DFT (r2SCAN) gives RhSn2Zr6 in P-62m a wavelength (dip in reflectance) of 390 nm and a reflectance (dip in reflectance) of 42 %. DFT (r2SCAN) gives AuMn2Ti3 in P4/mmm a wavelength (dip in reflectance) of 510 nm and a reflectance (dip in reflectance) of 43 %. DFT (r2SCAN) gives ordered Hf0.5Zr0.5Au2 in P4/mmm a wavelength (dip in reflectance) of 700 nm and a reflectance (dip in reflectance) of 44 %. DFT (r2SCAN) predicts that MoTiV4 in F-43m has a wavelength (dip in reflectance) of 390 nm and a reflectance (dip in reflectance) of 50 %.